DFT results

With r2SCAN+rVV10, we obtain for Tm4OsTe3 in I4/mmm a unit cell volume of 443.0 Å³ and a number of atoms in the cell of 16. Calculations on ordered Mg$_{0.4}$Cd$_{0.6}$Se$_{0.4}$Te$_{0.6}$ in Imm2, No. 44 with SevenNet-l3i5 (machine-learned potential) yield a conventional cell volume (20 atoms) of 656.4 Å³. Calculations on Mn$_2$PBr in R-3m, No. 166 with PBE yield a unit-cell volume (hexagonal axes, Z = 3) of 226.0 Å³. With r2SCAN+rVV10, we obtain for In$_2$SnF$_4$ in I4/mmm, No. 139 a unit cell volume (14 atoms) of 251.4 Å³. Calculations on C$_4$H$_6$O$_2$S$_2$ in P-1, No. 2 with PET-MAD-S 1.6+D3(BJ) (machine-learned potential) yield a volume of the conventional unit cell (Z = 2) of 299.8 Å³. Calculations on SrBe(OH)4 in C2 with r2SCAN+rVV10 yield a unit cell volume of 174.8 Å³ and a number of atoms in the cell of 20. With rVV10, we obtain for Zr$_2$SnS$_2$Se$_4$ in P3m1, No. 156 a volume of the conventional unit cell (Z = 1) of 227.6 Å³ and a volume per atom of 25.29 Å³. With PBE, we obtain for LuCo$_4$P$_4$ in P4$_2$/nmc, No. 137 a unit-cell volume of 231.1 Å³, a number of atoms in the cell of 18 and a volume per atom of 12.84 Å³.